Calculated properties

Rb4Mg3H10 (#64), Co on the Mg site, site 4a at 0 0 0, in equilibrium with the phases into which the crystal would decompose
functional: r2SCAN with HSE06 band edges
remark: further charges may be stable
E_f(q = +3, EF = E_VBM): -4.09 eV
E_f(q = +1, EF = E_VBM): -2.76 eV
E_f(q = 0, EF = E_VBM): 0.49 eV
E_f(q = -1, EF = E_VBM): 4.20 eV

Sr2RhAu (#11)
functional: r2SCAN
calculated band gap with SOC: 0.00 eV

AgCd2(BO3)2 (P-1)
functional: r2SCAN
effective electron mass at 8° to the a direction: 4.7 mₑ
effective electron mass at 14° to the [111] direction: 9.9 mₑ
effective electron mass at 17° to the [01−1] direction: 37 mₑ

mawsonite (Cu6Fe2SnS8), (111) facet, top layer Cu2FeSnS4, then Cu4FeS4, from the bulk band edges
functional: HSE06
VBM depth below vacuum: 5.7 eV

LaAu3Ga3 (#59)
functional: r2SCAN
width of the photon-energy range with hyperbolic dispersion: 0.00 eV
mean interband ε″ (800–2500 nm): 47

IrNi (#141), (001) facet, 5.6 Å film
functional: r2SCAN
density of states within about 0.2 eV of the Fermi energy: 1.625 states/eV per atom

Ag6ZnF12 (#148)
functional: r2SCAN
average atomic basin volume of silver from Bader analysis: 16.9 Å^3
average atomic basin volume of zinc from Bader analysis: 8.4 Å^3
average atomic basin volume of fluorine from Bader analysis: 13.3 Å^3

PuGe3 (Pm-3m)
functional: PBEsol
remark: not the ground state
formation energy from the elements: -0.5 eV/atom

Cs2SnCl6 (110) [Fm-3m] on top of InP (110) [F-43m]
functional: r2SCAN+rVV10 with HSE06 band edges
valence band offset ΔEv (positive if lower in InP): -2.46 eV
conduction band offset ΔEc (positive if lower in InP): 0.0752 eV

Rb2Hf2O5 (#12)
functional: r2SCAN
formation energy from the elements: -3.0 eV/atom

Ta2TiWCo8 (#115)
functional: r2SCAN
magnetization M: 1.0 μB per atom

Cu2ZrSi (Cmcm)
functional: r2SCAN
number of electrons in occupied 3d states per Cu atom: 9.7
mean energy of the filled copper 3d states measured from the Fermi level: -3.81 eV
number of electrons in occupied 4d states per Zr atom: 3.2
mean energy of the filled zirconium 4d states measured from the Fermi level: -2.67 eV
number of electrons in occupied 3p states per Si atom: 3.4
mean energy of the filled silicon 3p states measured from the Fermi level: -3.82 eV

CaScFe2Si2C (Cm)
functional: r2SCAN
compression modulus: 96 GPa

hexagonal rhenium diboride (#194)
functional: r2SCAN
abs(CQ) for B: 0.598 MHz
highest B NQR frequency: 0.299 MHz

Ti3NbIn2 (#164)
functional: r2SCAN
magnetization M: 0.0 μB per atom

amorphous Si25Te50S25
functional: r2SCAN+rVV10
remark: a learned potential made the glass
specific heat capacity in the harmonic approximation at 500 K: 0.303 kJ/(kg K)
specific heat capacity in the harmonic approximation at 600 K: 0.307 kJ/(kg K)